formula	symmetry	system	functional	computed band-gap energy [eV]
orthorhombic Bi3CoMn	Cmmm, #65	under +1.8% shear between [001] and [010]	r²SCAN	0.0
triclinic ScBiS2	P1, #1	-	HSE	0.6
tetragonal Zr2BaNaO6	P4/mmm, #123	in the NaBaNb2O6 lattice	LDA	0.0
BaSr5O6	C2/m	-	GW (G0W0@r²SCAN)	5.2
Sc2ZrGaN	P4/mmm	-	WC	0.0
La6Co2Ni	P-31m	-	r²SCAN+rVV10	0.0
monoclinic In3AsSe3	Cm, #8	-	an optimally tuned hybrid with spin-orbit coupling	1.2
Cs2AlPu3O12	R-3m	-	HSE	2.6